DFT results

Task: estimate the hybrid DFT (HSE06) result for Ge3Si7 (I-4m2).
Answer: conventional cell volume 417.8 Å³, number of formula units Z 2 and volume per atom 20.89 Å³

Task: estimate the DFT (r2SCAN) result for Cu₃VSeS₃ (R3m, rhombohedral).
Answer: conventional cell volume (hexagonal axes) 479.5 Å³, number of atoms in the cell 24 and volume per atom 19.98 Å³

Q: What does DFT (r2SCAN) give for CeRuZn (Pnma, orthorhombic)?
A: The cell volume V is 225.0 Å³ and the number of formula units Z is 4.

Task: estimate the DFT (PBE) result for Ta3Co3Ge2Si (P21/m).
Answer: volume of the unit cell (Z = 2) 250.2 Å³

Q: What does DFT (PBEsol) give for potassium lithium tungstate (KLiWO₄) (I-4, tetragonal)?
A: The cell volume V (Z = 2) is 267.4 Å³.

Task: estimate the DFT (r2SCAN) result for BeAu₂SiSe₄ (I-4, tetragonal).
Answer: volume of the unit cell (16 atoms) 352.3 Å³ and volume per atom 22.02 Å³

Task: estimate the r2SCAN+rVV10 result for KClF (I4/mmm, tetragonal).
Answer: unit cell volume (Z = 4) 254.2 Å³

Task: estimate the DFT (LDA) result for Ta2WMoS8 (Cm).
Answer: conventional cell volume 417.1 Å³ and number of atoms in the cell 24

Task: estimate the r2SCAN+rVV10 result for Zr2GeAsTe2 (P-4m2).
Answer: unit cell volume (Z = 1) 142.1 Å³ and volume per atom 23.69 Å³

Q: What does hybrid DFT (HSE06) give for LiFeSi₂O₆ pyroxene (C2/c, monoclinic)?
A: The unit-cell volume is 420.4 Å³, the number of atoms in the cell is 40 and the volume per atom is 10.51 Å³.

Task: estimate the hybrid DFT (HSE06) result for ideal β-cristobalite silicon(IV) oxide.
Answer: volume of the conventional unit cell (Z = 8) 404.9 Å³ and volume per atom 16.87 Å³

Task: estimate the DFT (r2SCAN) result for C40 chromium disilicide (P6₂22, hexagonal).
Answer: cell volume V 104.2 Å³ and number of formula units Z 3

Q: What does r2SCAN+rVV10 give for Ca₆CTeCl₆ (P4/mmm, tetragonal)?
A: The unit cell volume is 366.8 Å³ and the number of atoms in the cell is 14.

Q: What does DFT (PBEsol) give for La₆CdInC₂ (P4/mmm, tetragonal)?
A: The unit cell volume (Z = 1) is 275.0 Å³.

Q: What does DFT (r2SCAN) give for V2CuC (R-3m)?
A: The cell volume V (hexagonal axes, 12 atoms) is 135.9 Å³.

Q: What does DFT (PBE) give for C15 cerium dialuminide?
A: The cell volume is 504.2 Å³ and the number of atoms in the cell is 24.